{"formula": "cubic Ni₂₀Sn₃B₆", "sg": "Fm3̄m", "xc": "DFT-r2SCAN", "G [GPa]": 81.8, "Young modulus [GPa]": 219, "ν": 0.34, "density [g/cm3]": 8.95, "B [GPa]": 230, "elastic anisotropy (universal index)": 0.03}
{"formula": "monoclinic SrNi₂S₄", "sg": "P2₁/m", "case": "free carriers (electrons)", "xc": "r2SCAN + SOC", "remark": "The undoped crystal's own electrons and holes change the coefficient by 10 μV/K or more up to 10¹⁸ per cm³ at 600 K and up to 10¹⁹ at 900 K, and the second set's often at heavier doping and lower temperature too. Those values hang on the gap, and on giving electrons and holes the same relaxation time. r2SCAN usually makes a gap too narrow", "thermopower at 600 K for a doping level of 1e+18 cm⁻³ [μV/K]": -544, "thermopower at 600 K for a doping level of 1e+19 cm⁻³ [μV/K]": -396, "thermopower at 600 K for a doping level of 1e+20 cm⁻³ [μV/K]": -205, "thermopower at 600 K for a doping level of 1e+21 cm⁻³ [μV/K]": -58}
{"formula": "tetragonal CaNiO₂", "sg": "P4/mmm", "case": "at 4 gigapascals", "xc": "DFT-r2SCAN", "V/N [Å^3/atom]": 11}
{"formula": "monoclinic WAs₂", "sg": "C2/m", "case": "under uniaxial strain of +2% in the [010] direction", "xc": "DFT-HSE06", "calculated Eg [eV]": 0.0}
{"formula": "hexagonal Y₅MgAl₃", "sg": "P6₃/mcm", "xc": "DFT-r2SCAN", "formation energy per atom [eV/atom]": -0.3}
{"formula": "Sc2RhAl", "sg": "P4/mmm", "xc": "DFT-r2SCAN", "stiffness matrix element C11 [GPa]": 132, "stiffness matrix element C12 [GPa]": 107, "stiffness matrix element C13 [GPa]": 85.2, "stiffness matrix element C33 [GPa]": 128, "stiffness matrix element C44 [GPa]": 65.7, "stiffness matrix element C66 [GPa]": 74.2}
{"formula": "tetragonal Nb₃W₅", "sg": "P4/mmm", "xc": "DFT-r2SCAN", "phonon-limited basal-plane resistivity at 300 K [μΩ·cm]": 5.118, "ρph(300 K) along c [μΩ·cm]": 7.753, "electron-phonon coupling strength λ": 0.264, "electron mean free path λ (300 K) [nm]": 17.06}
{"formula": "monoclinic Na₂Cd₃Cl₈", "sg": "C2/m", "xc": "r2SCAN+rVV10", "electron effective mass for density of states calculations [m_0]": 0.42, "conduction-band effective DOS at 300 K [per cm³]": 6.9e+18, "CB1–CB2 separation [eV]": 1.22, "hole effective mass mp* [m_0]": 3.5, "mh* (DOS) [m_0]": 7.1, "effective density of states for holes at T = 300 K [per cm³]": 4.7e+20}